Computed values

Fe4HfSi2 in Pnnm by r2SCAN => log moment slope with log volume 1.28, hydrostatic bulk modulus 164 GPa
InAg2La5 in I4/mcm by r2SCAN => log moment slope with log volume 4.44, hydrostatic bulk modulus 40.6 GPa
Mn6RuPt in P4/mmm by r2SCAN => log moment slope with log volume 0.69, hydrostatic bulk modulus 126 GPa
Ga2AuIr2MnTi2 in Pmm2 by r2SCAN => log moment slope with log volume 2.17, hydrostatic bulk modulus 152 GPa
Nb2VSn in P42/mmc by r2SCAN => log moment slope with log volume 2.30, hydrostatic bulk modulus 151 GPa
Ti3CrTe6 in R-3 by r2SCAN => log moment slope with log volume 0.29, hydrostatic bulk modulus 42.9 GPa
Al2GaIr2CoTi3 in Amm2 by r2SCAN => log moment slope with log volume 3.18, hydrostatic bulk modulus 184 GPa
V4Mo2Cr3 in P-3m1 by r2SCAN => log moment slope with log volume 6.05, hydrostatic bulk modulus 141 GPa
FeMgCa2O6 in C2/m by r²SCAN+U => log moment slope with log volume 0.23
Au2CoSc3 in P4/mmm by r2SCAN => log moment slope with log volume 1.45, hydrostatic bulk modulus 110 GPa
TaMgSrBaO6 in F-43m by r2SCAN => log moment slope with log volume 0.28, hydrostatic bulk modulus 131 GPa
lacunar spinel Mo4GaS8 in F-43m by r2SCAN => log moment slope with log volume 0.49, hydrostatic bulk modulus 97.5 GPa
CrLa2O2Se2 in P-1 by r2SCAN => log moment slope with log volume 0.27, hydrostatic bulk modulus 75.7 GPa
BiMnAs2O8 in I-4m2 by r²SCAN+U => log moment slope with log volume 0.38, hydrostatic bulk modulus 112 GPa
SnMnMgS4 in Imma by r2SCAN => log moment slope with log volume 0.20, hydrostatic bulk modulus 66.7 GPa
Au3AgHf2 in P4mm by r2SCAN => log moment slope with log volume 0.31, hydrostatic bulk modulus 157 GPa